Simulation summary

Crystal	Space group	Theory	Result
InSr2KBr6	R3	r2SCAN+SOC	conventional cell volume (hexagonal axes, Z = 3) 1167 Å³
Mg6SSe5	C2/m	GAM	conventional cell volume (24 atoms) 501.8 Å³